First-principles data

Q: What does GFN1-xTB (tight binding) give for SnSi₄Ge₂C [Cm]?
A: The highest zone-center phonon frequency of the computed cell is 620.7 cm-1 and the energy relative to the composition-weighted average of SnSi₆C and SnGe₆C in their Cm forms is -96.23 meV/atom.

Q: What does DFT-PBEsol give for AlGa₂PAs₂ [I4̄m2]?
A: The highest zone-center phonon frequency of the computed cell is 386.6 cm-1.

Task: estimate the r2SCAN+D3(BJ) result for ScInO2ClBr [Pmm2].
Answer: highest zone-center phonon frequency of the computed cell 622.2 cm-1 and energy relative to the composition-weighted average of Sc₂O₂ClBr and In₂O₂ClBr in their Pmm2 forms 35.93 meV/atom

Q: What does DFT-r2SCAN give for chalcopyrite CuGaTe₂ [I4̄2d]?
A: The highest zone-center phonon frequency of the computed cell is 205.3 cm-1.

Task: estimate the PET-MAD-S 1.6 (machine-learned potential) result for Y₂Rh₄Ga₃BC₂ [Amm2].
Answer: highest zone-center phonon frequency of the computed cell 1020 cm-1

Task: estimate the DFT-HSE06 result for ZnCd₂HgS₃Se [Pm].
Answer: highest zone-center phonon frequency of the computed cell 293.4 cm-1 and energy relative to the composition-weighted average of Cd₃HgS₃Se and Zn₃HgS₃Se in their Pm forms 9.651 meV/atom

Task: estimate the SevenNet-0 (machine-learned potential) result for Al3VO6 [Cm].
Answer: highest zone-center phonon frequency of the computed cell 743.3 cm-1

Q: What does DFT-r2SCAN give for BaSr₂SiO₅ [Fmmm]?
A: The highest zone-center phonon frequency of the computed cell is 925.0 cm-1.

Task: estimate the MACE-MPA-0+D3(BJ) (machine-learned potential) result for TeSe3O8 [Ama2].
Answer: highest zone-center phonon frequency of the computed cell 840.3 cm-1